Calculated properties

r2SCAN+rVV10 gives InK₂Sb (Pbcm, orthorhombic) an E_hull of 6 meV/atom, an atomisation energy per atom of 2.33 eV per atom, a DOS at the Fermi level of 0.06 per eV per atom, a bare linear specific-heat coefficient γ_b of 0.60 mJ/(mol K²), a density ρ of 3.76 g/cm3 and a formation energy with SOC of -0.506 eV per atom.
r2SCAN predicts that CrPd₉Sc₂ (P4/mmm, tetragonal) has an E_hull of 9 meV/atom, an atomisation energy per atom of 4.66 eV per atom, a DOS at the Fermi level of 0.78 per eV per atom, a bare linear specific-heat coefficient γ_b of 22.0 mJ/(mol K²) and a density ρ of 9.88 g/cm3.
r2SCAN gives NiTi₄Zn₃ (P4/mmm, tetragonal) an E_hull of 38 meV/atom, an atomisation energy per atom of 3.73 eV per atom, a DOS at the Fermi level of 0.40 per eV per atom, a bare linear specific-heat coefficient γ_b of 7.52 mJ/(mol K²) and a density ρ of 6.20 g/cm3.
r2SCAN gives Fe₆SiV (P4/mmm, tetragonal) an E_hull of 39 meV/atom, an atomisation energy per atom of 4.82 eV per atom, a DOS at the Fermi level of 0.72 per eV per atom, a bare linear specific-heat coefficient γ_b of 13.52 mJ/(mol K²) and a density ρ of 7.43 g/cm3.
r2SCAN predicts that As₃Rh₄TiY₂ (P-4m2, tetragonal) has an E_hull of 103 meV/atom, an atomisation energy per atom of 5.38 eV per atom, a DOS at the Fermi level of 0.58 per eV per atom, a bare linear specific-heat coefficient γ_b of 13.7 mJ/(mol K²) and a density ρ of 8.17 g/cm3.
r2SCAN gives PdPtRh₂ (P4mm, tetragonal) an E_hull of 25 meV/atom, an atomisation energy per atom of 5.17 eV per atom, a DOS at the Fermi level of 1.50 per eV per atom, a bare linear specific-heat coefficient γ_b of 14.20 mJ/(mol K²), a density ρ of 14.61 g/cm3 and a formation energy with SOC of -0.001 eV per atom.
r2SCAN predicts that Ag₄ScY₅ (P4/mmm, tetragonal) has an E_hull of 24 meV/atom, an atomisation energy per atom of 3.85 eV per atom, a DOS at the Fermi level of 0.72 per eV per atom, a bare linear specific-heat coefficient γ_b of 17.0 mJ/(mol K²) and a density ρ of 6.10 g/cm3.
r2SCAN predicts that CuHf₂Ni₂ (Immm, orthorhombic) has an E_hull of 54 meV/atom, an atomisation energy per atom of 5.56 eV per atom, a DOS at the Fermi level of 0.67 per eV per atom, a bare linear specific-heat coefficient γ_b of 7.95 mJ/(mol K²), a density ρ of 11.87 g/cm3 and a formation energy with SOC of -0.375 eV per atom.
r2SCAN predicts that AuNTi₂V (P4/mmm, tetragonal) has an E_hull of 0.0 meV/atom, an atomisation energy per atom of 5.50 eV per atom, a DOS at the Fermi level of 0.49 per eV per atom, a bare linear specific-heat coefficient γ_b of 5.80 mJ/(mol K²), a density ρ of 8.76 g/cm3 and a formation energy with SOC of -1.075 eV per atom.
r2SCAN predicts that InSn₂ (I4/mmm, tetragonal) has an E_hull of 160 meV/atom, an atomisation energy per atom of 2.81 eV per atom, a DOS at the Fermi level of 0.46 per eV per atom, a bare linear specific-heat coefficient γ_b of 3.27 mJ/(mol K²), a density ρ of 7.21 g/cm3 and a formation energy with SOC of 0.164 eV per atom.
r2SCAN+U gives CoO₈RbRu₂ (C2/m, monoclinic) an E_hull of 80 meV/atom, a DOS at the Fermi level of 0.42 per eV per atom, a bare linear specific-heat coefficient γ_b of 12.0 mJ/(mol K²) and a density ρ of 4.05 g/cm3.
r2SCAN predicts that PtZn2Ga8 (C2/m) has an E_hull of 93 meV/atom, an atomisation energy per atom of 2.93 eV per atom, a DOS at the Fermi level of 0.28 per eV per atom, a bare linear specific-heat coefficient γ_b of 7.2 mJ/(mol K²), a density ρ of 7.43 g/cm3 and a formation energy with SOC of -0.080 eV per atom.
r2SCAN predicts that Ga₂IrPt (P4/mmm, tetragonal) has an E_hull of 89 meV/atom, an atomisation energy per atom of 5.11 eV per atom, a DOS at the Fermi level of 0.25 per eV per atom, a bare linear specific-heat coefficient γ_b of 2.36 mJ/(mol K²), a density ρ of 15.22 g/cm3 and a formation energy with SOC of -0.452 eV per atom.
r2SCAN predicts that V3Ir2Pt (Imma) has an E_hull of 32 meV/atom, an atomisation energy per atom of 6.25 eV per atom, a DOS at the Fermi level of 0.74 per eV per atom, a bare linear specific-heat coefficient γ_b of 10.44 mJ/(mol K²), a density ρ of 14.64 g/cm3 and a formation energy with SOC of -0.596 eV per atom.
r2SCAN+U predicts that Co₃Ni₃O₁₆Te₂ (Cm, monoclinic) has an E_hull of 133 meV/atom, a DOS at the Fermi level of 0.22 per eV per atom, a bare linear specific-heat coefficient γ_b of 12.5 mJ/(mol K²), a density ρ of 5.82 g/cm3 and a formation energy with SOC of -0.965 eV per atom.
r2SCAN predicts that As₄MgNi₆ (P-6m2, hexagonal) has an E_hull of 41 meV/atom, an atomisation energy per atom of 4.04 eV per atom, a DOS at the Fermi level of 0.51 per eV per atom, a bare linear specific-heat coefficient γ_b of 13.2 mJ/(mol K²) and a density ρ of 7.66 g/cm3.
r2SCAN predicts that Mg₂Pd₂Sn₂Sr (R-3m, rhombohedral) has an E_hull of 59 meV/atom, an atomisation energy per atom of 3.47 eV per atom, a DOS at the Fermi level of 0.41 per eV per atom, a bare linear specific-heat coefficient γ_b of 6.79 mJ/(mol K²), a density ρ of 6.08 g/cm3 and a formation energy with SOC of -0.619 eV per atom.
r2SCAN predicts that NbOTiZr₂ (P4/mmm, tetragonal) has an E_hull of 79 meV/atom, an atomisation energy per atom of 6.22 eV per atom, a DOS at the Fermi level of 0.75 per eV per atom, a bare linear specific-heat coefficient γ_b of 8.80 mJ/(mol K²) and a density ρ of 6.71 g/cm3.
r2SCAN gives BaLaMg2In2 (P-3m1) an E_hull of 6 meV/atom, an atomisation energy per atom of 2.85 eV per atom, a DOS at the Fermi level of 0.40 per eV per atom, a bare linear specific-heat coefficient γ_b of 5.64 mJ/(mol K²) and a density ρ of 4.76 g/cm3.
r2SCAN+U gives Ba₂CuHgO₅Tl (I4mm, tetragonal) an E_hull of 78 meV/atom, a DOS at the Fermi level of 0.16 per eV per atom, a bare linear specific-heat coefficient γ_b of 3.8 mJ/(mol K²), a density ρ of 7.77 g/cm3 and a formation energy with SOC of -1.599 eV per atom.
r2SCAN gives Fe₂Ir₃Zn (P4/mmm, tetragonal) an E_hull of 20 meV/atom, an atomisation energy per atom of 5.57 eV per atom, a DOS at the Fermi level of 0.34 per eV per atom, a bare linear specific-heat coefficient γ_b of 4.80 mJ/(mol K²), a density ρ of 15.35 g/cm3 and a formation energy with SOC of -0.193 eV per atom.
r2SCAN predicts that Ge₂LaMnPd (I-4m2, tetragonal) has an E_hull of 0.0 meV/atom, an atomisation energy per atom of 4.60 eV per atom, a DOS at the Fermi level of 0.31 per eV per atom, a bare linear specific-heat coefficient γ_b of 3.65 mJ/(mol K²) and a density ρ of 7.56 g/cm3.
r2SCAN gives Cu₆Ga₄Sc (P-6m2, hexagonal) an E_hull of 74 meV/atom, an atomisation energy per atom of 3.71 eV per atom, a DOS at the Fermi level of 0.32 per eV per atom, a bare linear specific-heat coefficient γ_b of 8.4 mJ/(mol K²) and a density ρ of 7.49 g/cm3.
r2SCAN gives ThCr2Si2-type Co₂PuSi₂ an E_hull of 0.0 meV/atom, an atomisation energy per atom of 5.04 eV per atom, a DOS at the Fermi level of 0.28 per eV per atom, a bare linear specific-heat coefficient γ_b of 3.30 mJ/(mol K²), a density ρ of 9.47 g/cm3 and a formation energy with SOC of -0.640 eV per atom.